First-principles data

HSE gives Mg on C's site next to O on C's site in C in Fd-3m a net spin moment (charge +2) of 2 μB, a net spin moment (charge -1) of 1 μB and a net spin moment (charge -2) of 0 μB.
HSE predicts that O on As's site in zinc-blende GaAs in F-43m (remark: the host may rearrange around O_As(-1)) has a net spin moment (charge -1) of 0 μB.
HSE gives Hf on Al's site next to Hf on Al's site in alpha-Al2O3 in R-3c (remark: another spin is within 0.1 eV) a net spin moment (charge 0) of 2 μB.
HSE gives Sc-site Si in cubic scandia in Ia-3, cubic a net spin moment (charge +1) of 0 μB and a net spin moment (charge -1) of 0 μB.
HSE gives Hf-site Lu paired with Hf-site Mg in monoclinic hafnia (remark: the host may rearrange around Lu_Hf–Mg_Hf(+1)) a net spin moment (charge +1) of 2 μB.
HSE predicts that Mg on In's site next to a vacancy of In in zinc-blende InP in F-43m (remark: Mg_In–v_In(0) can rearrange into a lower defect; the host may rearrange around Mg_In–v_In(0); Mg_In–v_In can rearrange into a lower defect) has a net spin moment (charge 0) of 0 μB.
HSE predicts that Ca-site La paired with a H interstitial in fluorite calcium fluoride (remark: the host may rearrange around La_Ca–H_i(-1)) has a net spin moment (charge -1) of 1 μB.
HSE predicts that Ga-site Be in beta-gallium(III) oxide in C2/m, monoclinic has a net spin moment (charge +1) of 2 μB, a net spin moment (charge 0) of 1 μB and a net spin moment (charge -1) of 0 μB.
HSE predicts that Zr-site La paired with Zr-site Y in ordered Hf0.5Zr0.5O2 in Pc, monoclinic (atomically ordered alloy) (remark: the host may rearrange around La_Zr–Y_Zr(+2)) has a net spin moment (charge +2) of 2 μB.
HSE gives a vacancy of Ge next to a vacancy of O in rutile GeO2 in P42/mnm (remark: v_Ge–v_O can rearrange into a lower defect) a net spin moment (charge -1) of 1 μB and a net spin moment (charge -2) of 0 μB.
HSE predicts that interstitial K in alpha-quartz SiO2 in P3221 (remark: the host may rearrange around K_i(-1)) has a net spin moment (charge -1) of 0 μB.
HSE gives Ge on Si's site next to interstitial O in diamond cubic Si in Fd-3m a net spin moment (charge 0) of 0 μB.
HSE predicts that In-site Sn paired with an In monovacancy in bixbyite indium(III) oxide in Ia-3, cubic (remark: the host may rearrange around Sn_In–v_In(+1)) has a net spin moment (charge +1) of 1 μB.
HSE predicts that F on O's site next to Mg on Ti's site in rutile TiO2 in P42/mnm (remark: sensitive to the host's soft mode) has a net spin moment (charge -1) of 0 μB.